r2SCAN gives a random alloy of LaCu1.5Pd0.5Si2 (I4/mmm) an E<sub>mix</sub> of -0.5 meV per atom, a regular solution parameter Ω of -0.006 eV per shared site, a density ρ of 6.57 g cm⁻³ and a departure of the cell volume from Vegard's law (positive if larger) of 0.2 %.

r2SCAN predicts that a random substitutional alloy of ZnTaSbO<sub>6</sub> (No. 136) has an E<sub>mix</sub> of 5.2 meV per atom, a regular solution parameter Ω of 0.094 eV per shared site, a density ρ of 7.49 g cm⁻³ and a departure of the cell volume from Vegard's law (positive if larger) of 0.3 %.

r2SCAN gives a random substitutional alloy of Ru<sub>0.25</sub>Zr<sub>0.75</sub>O<sub>2</sub> (No. 14) an E<sub>mix</sub> of 79.6 meV per atom, a regular solution parameter Ω of 1.274 eV per shared site and a density ρ of 6.01 g cm⁻³.

r2SCAN predicts that a random substitutional alloy of Zr<sub>0.625</sub>Hf<sub>0.375</sub>O<sub>2</sub> (No. 61) has an E<sub>mix</sub> of 0.4 meV per atom, a regular solution parameter Ω of 0.005 eV per shared site, a density ρ of 7.70 g cm⁻³ and a departure of the cell volume from Vegard's law (positive if larger) of 0.0 %.

r2SCAN predicts that a random substitutional alloy of ZnSi<sub>0.893</sub>Ge<sub>0.107</sub>As<sub>2</sub> (No. 122) has an E<sub>mix</sub> of 0.4 meV per atom, a regular solution parameter Ω of 0.018 eV per shared site, a density ρ of 4.77 g cm⁻³ and a departure of the cell volume from Vegard's law (positive if larger) of 0.0 %.

r2SCAN gives a random alloy of ScNb0.65Ta0.35O4 (P2/c) an E<sub>mix</sub> of 0.0 meV per atom, a regular solution parameter Ω of -0.001 eV per shared site, a density ρ of 5.53 g cm⁻³ and a departure of the cell volume from Vegard's law (positive if larger) of 0.0 %.